When amorphous Sn66Ga34 oxide is calculated with r2SCAN with HSE06's shift (remark: a learned potential made the glass), the refractive index at a wavelength of 633 nm is 2.022.
We ran r2SCAN on Zn$_{3}$Ga$_{3}$Al$_{2}$ (P-1, no. 2) and found that its elastic constant C$_{44}$ is 9.3 GPa, its elastic constant C$_{55}$ is 15.5 GPa, its elastic constant C$_{66}$ is 14.4 GPa, its elastic constant C$_{14}$ is 0.8 GPa, its elastic constant C$_{15}$ is 16.5 GPa and its elastic constant C$_{16}$ is 5.6 GPa.
We ran r2SCAN on half-Heusler TaIrGe (-2% biaxial strain in the (110) plane) and found that its ΔE vs. the undeformed cell is 17.09 meV/atom and its mean in-plane stress σ$_{∥}$ (positive = tensile) is -7.942 GPa.
We ran r2SCAN on LaAg2SbO2Se2 (P4mm) (remark: doubtful: the gap is so narrow that the bands may be inverted) and found that its directional harmonic mean hole mass ⟨1/m$_{h}$*⟩⁻¹ is 0.624 m0.